Computed values

* WTaN [P4/nmm, No. 129]: MACE-MPA-0 (machine-learned potential) lowest optical phonon at the zone centre (negative if imaginary) 64.40 cm⁻¹
* MgHfPd2 [P4/mmm]: MACE-MPA-0 (machine-learned potential) lowest optical phonon at the zone centre (negative if imaginary) 89.31 cm⁻¹
* ZrSe5 [Cmcm]: optPBE-vdW (remark: doubtful) lowest optical phonon at the zone centre (negative if imaginary) 19.75 cm⁻¹
* AuMg2As [Fm-3m, No. 225]: GGA-PBEsol lowest optical phonon at the zone centre (negative if imaginary) 47.07 cm⁻¹